Simulation summary

DFT (LDA) gives MgZn3F8 (Immm) a unit cell volume of 266.0 Å³ and a number of atoms in the cell of 24. MS0 gives NbRuAl2 (P4/mmm) a cell volume V (Z = 1) of 59.73 Å³. DFT-PBEsol predicts that B4SbAs3 (P-43m) has a unit-cell volume of 117.4 Å³ and a number of atoms in the cell of 8. SevenNet-0 (machine-learned potential) predicts that NaNdSe2 (R-3m) has a cell volume V (hexagonal axes) of 335.6 Å³ and a number of formula units Z of 3. r2SCAN+rVV10 predicts that Y10B2Br15 (P-1, triclinic) has a unit-cell volume of 752.8 Å³ and a number of atoms in the cell of 27. DFT (r2SCAN) predicts that YTi3Fe6Co2 (P3m1, trigonal) has a unit-cell volume (Z = 1) of 168.1 Å³. DFT (r2SCAN) gives PtGeSi (P4/nmm, tetragonal) a volume of the unit cell (6 atoms) of 102.4 Å³. AM05 gives Ta3Ge4Si2 (C222, orthorhombic) a cell volume (18 atoms) of 273.7 Å³. DFT-PBEsol gives Cu3BiO4 (I-42m, tetragonal) a unit cell volume of 184.6 Å³ and a number of formula units Z of 2. DFT-PBEsol gives TiS (P63/mmc) a cell volume V of 57.19 Å³ and a number of atoms in the cell of 4. r2SCAN+U gives Mo2(PO4)(P2O7) (C2) a conventional cell volume (Z = 4) of 864.6 Å³ and a volume per atom of 13.51 Å³. PET-MAD-S 1.6 (machine-learned potential) gives CuGaS2 (P3m1, trigonal) a unit cell volume of 75.35 Å³ and a number of formula units Z of 1. PET-OMat-S (machine-learned potential) predicts that InAl2NAs2 (Cm, monoclinic) has a cell volume V (Z = 2) of 238.1 Å³. DFT-PBEsol predicts that brookite TiO2 has a cell volume of 255.9 Å³, a number of atoms in the cell of 24 and a volume per atom of 10.66 Å³. MACE-MPA-0 (machine-learned potential) gives SnGe2SiO8 (Immm) a unit cell volume of 240.4 Å³ and a number of atoms in the cell of 24. HSE06+D3 gives CCl3F3Ge (C2/m) a cell volume (Z = 4) of 733.2 Å³. DFT-PBEsol gives Cs3SnSb3 (Cm, monoclinic) (remark: doubtful: it relaxed to a cell whose proportions differ from the given one's by over 8%) a volume of the conventional unit cell (Z = 2) of 607.8 Å³. DFT (r2SCAN) predicts that Li2BaZn2O4 (P4/m, tetragonal) has a unit cell volume (Z = 2) of 217.6 Å³ and a volume per atom of 12.09 Å³. DFT (r2SCAN) predicts that ScCo2Zn (Cmcm, orthorhombic) has a volume of the conventional unit cell of 220.3 Å³ and a number of atoms in the cell of 16. rev-vdW-DF2 gives HfGeSeTe3 (Cmc2_1, orthorhombic) a volume of the conventional unit cell of 686.0 Å³ and a number of atoms in the cell of 24. BEEF-vdW gives LiTcCl6 (C2/m) a volume of the conventional unit cell of 410.4 Å³, a number of atoms in the cell of 16 and a volume per atom of 25.65 Å³. HSE06+D3(BJ) gives TaMo2ReSe8 (Pmm2) a cell volume of 224.8 Å³ and a number of formula units Z of 1. r2SCAN+rVV10 predicts that WTiTe4 (Cm, monoclinic) has a unit-cell volume of 308.9 Å³, a number of formula units Z of 2 and a volume per atom of 25.74 Å³. PET-OMat-S (machine-learned potential) predicts that W5Mo (Cmmm, orthorhombic) has a unit cell volume of 193.3 Å³ and a number of atoms in the cell of 12.